DFT results

Q: What does r2SCAN+U give for perovskite DyVO3?
A: The upper limit of the phonon spectrum is 676 cm^-1, the average phonon frequency is 353 cm^-1, the Debye characteristic temperature from the first moment of the phonon spectrum is 677 K, the largest phonon DOS gap is 52 cm^-1, the zero-point vibrational energy is 65.6 meV per atom and the specific heat capacity at constant volume cV (T = 298 K) is 0.367 J/(g K).